Calculated properties

compound  space group  case  functional  result  expt.
beta-Sn  -  (001) plane strained biaxially by +1.6%  PBEsol  minimum optical phonon frequency ω_min at the Γ point (imaginary modes negative) 40.01 cm-1; phonon-limited basal-plane resistivity at room temperature 9.024 uOhm cm; phonon resistivity ρph parallel to c at room temperature 12.94 uOhm cm; electron-phonon coupling parameter 0.775; mean free path of electrons at room temperature 8.778 nm  unstrained Sn (I41/amd): electron–phonon coupling constant 0.6 (by McMillan's formula); unstrained Sn (tetragonal, I41/amd): resistivity 13.3 μΩ cm (along c, 298 K); unstrained Sn (β, I41/amd): resistivity 9.9 μΩ cm (single crystal, in the basal plane, 298 K)
Ta2WRu intermetallic  No. 123  -  PBEsol  minimum optical phonon frequency ω_min at the Γ point (imaginary modes negative) 100.7 cm-1; phonon-limited basal-plane resistivity at room temperature 12.36 uOhm cm; phonon resistivity ρph parallel to c at room temperature 13.72 uOhm cm; electron-phonon coupling parameter 0.220; mean free path of electrons at room temperature 16.94 nm  -
TiSiC  No. 119  -  PET-OMAD-S (machine-learned potential)  minimum optical phonon frequency ω_min at the Γ point (imaginary modes negative) 25.63 cm-1  -
antifluorite SnMg2  -  lattice parameters set to Mg2Pb values  SCAN  minimum optical phonon frequency ω_min at the Γ point (imaginary modes negative) 175.3 cm-1  -
antifluorite Li2S  No. 225  +3% [110]/[001] shear strain  revPBE  minimum optical phonon frequency ω_min at the Γ point (imaginary modes negative) 288.8 cm-1  -
greenockite (CdS)  -  -  PBEsol  minimum optical phonon frequency ω_min at the Γ point (imaginary modes negative) 44.09 cm-1; direction-averaged lattice contribution to the thermal conductivity at room temperature 13.88 W/m-K; lattice thermal conductivity perpendicular to the c axis at room temperature 13.68 W/m-K; lattice thermal conductivity κL along c at room temperature 14.27 W/m-K; direction-averaged lattice contribution to the thermal conductivity at room temperature with every element isotopically pure 14.60 W/m-K  thermal conductivity 0.2 W/(cm K), or 20 W/(m K) (300 K), thermal conductivity 14 W/(m K) (greenockite, in the basal plane), thermal conductivity 16 W/(m K) (greenockite, along c)
CuRu3  P-6m2  -  PBEsol  minimum optical phonon frequency ω_min at the Γ point (imaginary modes negative) 104.8 cm-1; phonon-limited basal-plane resistivity at room temperature 8.476 uOhm cm; phonon resistivity ρph parallel to c at room temperature 13.29 uOhm cm; electron-phonon coupling parameter 0.359; mean free path of electrons at room temperature 7.431 nm  -
Au2AgSn intermetallic  No. 187  -  PBEsol  minimum optical phonon frequency ω_min at the Γ point (imaginary modes negative) 78.01 cm-1  -
AlBP2  No. 115  -  PBEsol  minimum optical phonon frequency ω_min at the Γ point (imaginary modes negative) 178.6 cm-1; direction-averaged lattice contribution to the thermal conductivity at room temperature 85.57 W/m-K; lattice thermal conductivity perpendicular to the c axis at room temperature 92.13 W/m-K; lattice thermal conductivity κL along c at room temperature 72.45 W/m-K; direction-averaged lattice contribution to the thermal conductivity at room temperature with every element isotopically pure 86.80 W/m-K  -
WNbMo2  Fm-3m  -  r2SCAN  minimum optical phonon frequency ω_min at the Γ point (imaginary modes negative) 186.4 cm-1; mean free path of electrons at room temperature 16.21 nm  -
cubic BAs  No. 216  +3.6% [111] uniaxial strain  GFN1-xTB (tight binding)  minimum optical phonon frequency ω_min at the Γ point (imaginary modes negative) 650.7 cm-1  -
SnPb7S4Se4  No. 65  -  PBE  minimum optical phonon frequency ω_min at the Γ point (imaginary modes negative) -96.48 cm-1  -